{"compound": "Ir2VTaO8", "space_group": "Immm", "system": "(001)-plane biaxial strain: -1%", "method": "r2SCAN meta-GGA", "longest Ir bond length in the first coordination shell [angstrom]": 1.996, "strain component in the direction normal to (001) [%]": 0.408}